hexagonal GaN(0001)A covered by hexagonal TaS2(0001), fit 2 by r²SCAN+rVV10 (remark: this method failed a lab check: work of separation) -> work of separation 1.72 J/m2
hexagonal Hf(10-11) covered by cubic NiAl(110) by r²SCAN+rVV10 -> work of separation 3.74 J/m2, shortest interatomic distance across the interface 2.47 Å, contact potential Vc 0.911 eV
monoclinic As2Te3(201) covered by bcc Ta(110) by r²SCAN+rVV10 (remark: this method failed a lab check: work of separation) -> work of separation 2.88 J/m2
rock-salt NdS(100) covered by fcc Al(100) by r²SCAN+rVV10 -> work of separation 1.50 J/m2, shortest interatomic distance across the interface 3.34 Å, contact potential Vc 1.97 eV
F-43m GaAs(110) on Fd-3m Si(110) by r²SCAN+rVV10 -> work of separation 2.58 J/m2, shortest interatomic distance across the interface 2.36 Å, interface dipole -0.260 eV
cubic BaSe(100) covered by hexagonal V2AlC(0001) by r²SCAN+rVV10 (remark: this method failed a lab check: work of separation) -> work of separation 1.36 J/m2
P6/mmm LaZn5(0001) on R-3 La4Ti3O12(0001) by r²SCAN+rVV10 (remark: this method failed a lab check: work of separation) -> work of separation 1.51 J/m2
cubic TaN(100) covered by cubic MgAg(100), fit 2 by r²SCAN+rVV10 -> work of separation 1.54 J/m2, shortest interatomic distance across the interface 2.46 Å, contact potential Vc 1.15 eV
cubic BaSnO3(100) covered by cubic SrF2(110), fit 4 by r²SCAN+rVV10 -> work of separation 0.974 J/m2, shortest interatomic distance across the interface 2.13 Å, interface dipole -1.05 eV
R-3m RbSmS2(0001) on P63/mmc MoTe2(0001) by r²SCAN+rVV10 -> work of separation 0.219 J/m2, shortest interatomic distance across the interface 3.69 Å, interface dipole -2.23 eV
rhombohedral MgCN2(01-12) covered by cubic MgS(100) by r²SCAN+rVV10 -> work of separation 0.406 J/m2, shortest interatomic distance across the interface 2.29 Å, interface dipole 0.295 eV
rutile-structured SnO2(100) with a Nb(110) overlayer by r²SCAN+rVV10 (remark: the interface didn't stay intact; this method failed its lab check) -> work of separation 4.13 J/m2, Wad (capped at 2γ_metal) 4.13 J/m2, contact angle (CA) 48 °
stannite Ag2ZnSnS4(001) covered by tetragonal Cu2CdSnS4(001) by r²SCAN+rVV10 -> work of separation 0.973 J/m2, shortest interatomic distance across the interface 2.28 Å, interface dipole 0.326 eV
R-3m KHoS2(10-14) on P63mc InN(10-10) by r²SCAN+rVV10 -> work of separation 0.92 J/m2, shortest interatomic distance across the interface 2.32 Å, interface dipole -0.73 eV
Pm-3m ZrRu(111) on R3m Sb2TeSe2(0001) by r²SCAN+rVV10 (remark: this method failed a lab check: work of separation) -> work of separation 2.44 J/m2
cubic TiC(100) covered by cubic TiRu(100), fit 2 by r²SCAN+rVV10 -> work of separation 3.38 J/m2, shortest interatomic distance across the interface 2.25 Å, contact potential Vc -0.483 eV
rhombohedral Ba2NF(01-12) covered by chalcopyrite MgGeAs2(110) by r²SCAN+rVV10 -> work of separation 0.59 J/m2, shortest interatomic distance across the interface 3.31 Å
cubic BaSnO3(110) covered by orthorhombic K2S3(100) by r²SCAN+rVV10 -> work of separation 1.01 J/m2, shortest interatomic distance across the interface 2.50 Å, interface dipole 0.295 eV
Pm-3m SrZrO3(100) on P-4m2 HgCdTe2(001) [zincblende (100)] by r²SCAN+rVV10 -> work of separation 0.507 J/m2, shortest interatomic distance across the interface 2.31 Å, interface dipole -1.41 eV
Fd-3m Si(110) on I41/amd SrCu2O2(100) by r²SCAN+rVV10 -> work of separation 1.45 J/m2, shortest interatomic distance across the interface 1.70 Å, interface dipole 1.88 eV
hexagonal CdSe(10-10) covered by tetragonal RbAgO(110) by r²SCAN+rVV10 -> work of separation 0.403 J/m2, shortest interatomic distance across the interface 2.23 Å, interface dipole -1.80 eV
Pm-3m NbO(100) on P-62m TaN(10-10), fit 2 by r²SCAN+rVV10 -> work of separation 4.08 J/m2, shortest interatomic distance across the interface 2.01 Å, contact potential Vc -1.24 eV
P-3m1 Nd2O3(0001) on I4/mmm BaO2(110) by r²SCAN+rVV10 -> work of separation 0.722 J/m2, shortest interatomic distance across the interface 2.45 Å, interface dipole 2.04 eV
cubic LaRu2(110) covered by cubic Ba3SnO(110) by r²SCAN+rVV10 -> work of separation 1.49 J/m2, shortest interatomic distance across the interface 2.86 Å, contact potential Vc -1.53 eV
I4/mmm Sr4As2O(001) on P-4m2 Ga2AsP(001) [zincblende (100)] by r²SCAN+rVV10 -> work of separation 1.08 J/m2, shortest interatomic distance across the interface 2.42 Å, interface dipole -1.65 eV
palmierite-type Ba3V2O8(0001) covered by fcc Cu(111) by r²SCAN+rVV10 (remark: this method failed a lab check: work of separation) -> work of separation 0.407 J/m2
Pd(001) on MoO2(010) (tugarinovite structure) by r²SCAN+rVV10 -> work of separation 1.55 J/m2, Wad (capped at 2γ_metal) 1.55 J/m2, contact angle (CA) 105 °, interface spacing 1.56 Å
tetragonal Hf2Si(101) covered by cubic CoSi2(111) by r²SCAN+rVV10 -> work of separation 3.69 J/m2, shortest interatomic distance across the interface 2.38 Å, contact potential Vc 1.70 eV
Fm-3m Pd(111) on Fm-3m Rh(111) by r²SCAN+rVV10 -> work of separation 4.34 J/m2, shortest interatomic distance across the interface 2.71 Å, contact potential Vc 0.168 eV
rhombohedral RbYS2(0001) covered by orthorhombic Bi2O2S(021) by r²SCAN+rVV10 -> work of separation 0.61 J/m2, shortest interatomic distance across the interface 2.76 Å, interface dipole 2.29 eV
hexagonal CaP(10-10) covered by hexagonal GaN(11-20) by r²SCAN+rVV10 -> work of separation 1.61 J/m2, shortest interatomic distance across the interface 2.32 Å, interface dipole 1.64 eV
Immm Na2PtO2(001) on C2/c SrAl4O7(001) by r²SCAN+rVV10 -> work of separation 1.18 J/m2, shortest interatomic distance across the interface 1.83 Å, interface dipole -2.11 eV